Calculated properties

YBiO4 (space group P2/c), Cl on O's site, site 4g at 0.24 0.06 0.57 by r²SCAN with HSE06 band edges => transition level below conduction band (+1/0) 0.01 eV
YB3O6 (yttrium metaborate) (space group Ibam, No. 72), interstitial boron (B(i)) by HSE06 hybrid DFT => transition level below conduction band (+3/+1) 3.68 eV
ULi4O5 (space group I4/m, No. 87), interstitial oxygen (O(i)) by r²SCAN with HSE06 band edges => transition level below conduction band (+2/+1) 3.98 eV, transition level above valence band (+1/0) 0.76 eV, transition level below conduction band (+1/0) 3.27 eV, transition level above valence band (0/-2) 3.04 eV, transition level below conduction band (0/-2) 0.99 eV
hexagonal magnesium boronitride, nitrogen-on-boron antisite defect (N(B)) by r²SCAN with HSE06 band edges => transition level below conduction band (+2/+1) 2.09 eV, transition level above valence band (+1/0) 0.52 eV, transition level below conduction band (+1/0) 2.01 eV, transition level above valence band (0/-1) 2.35 eV
Ti3Y4GeO14 (space group R-3m, No. 166), vacancy on the titanium sublattice (V(Ti)) by HSE06 hybrid DFT => transition level below conduction band (+4/+3) 3.57 eV, transition level above valence band (0/-4) 1.86 eV, transition level below conduction band (0/-4) 2.63 eV
ZnBa2F6 (space group I4/mmm, No. 139), oxygen incorporated on the fluorine sublattice (O(F)), site 4c at 0 0.5 0 by r²SCAN with HSE06 band edges => transition level below conduction band (+1/0) 6.63 eV, transition level above valence band (0/-1) 2.51 eV, transition level below conduction band (0/-1) 4.83 eV